Simulation summary

DFT (r2SCAN) gives La2GaTe (R-3m) a cell volume V (hexagonal axes) of 396.1 Å³ and a number of formula units Z of 3.
DFT-PBEsol predicts that TiSiC$_2$ (No. 186) has a cell volume V of 92.31 Å³ and a number of atoms in the cell of 8.